{"formula": "trigonal Mg4Ag2Zn3", "sg": "P-3m1, no. 164", "xc": "r2SCAN meta-GGA", "avg. Bader charge (Mg) [e]": 1.55, "avg. Bader charge (Ag) [e]": -1.67, "avg. Bader charge (Zn) [e]": -0.95}
{"formula": "YCo4Ga", "sg": "P6/mmm", "xc": "r2SCAN meta-GGA", "Y 4d partial density of states at the Fermi level per eV per Y atom": 0.42, "Co 3d partial density of states at the Fermi level per eV per Co atom": 0.72, "Ga 4s partial density of states at the Fermi level per eV per Ga atom": 0.036, "Ga 4p partial density of states at the Fermi level per eV per Ga atom": 0.39}